Simulation summary

La$_3$MgFe$_8$ [R3m] was studied in r2SCAN+SOC, where its bound on the energy product equals 172 kJ/m³ and its spin magnetisation equals 0.98 T. Within r2SCAN+SOC, V$_6$Ni$_7$ [R$\bar{3}$m] is found to have a bound on the energy product of 16 kJ/m³ and a spin magnetisation of 0.29 T. CrCoP$_2$ [Pmn2$_1$] was studied in r2SCAN+SOC, where its bound on the energy product equals 52 kJ/m³ and its spin magnetisation equals 0.51 T.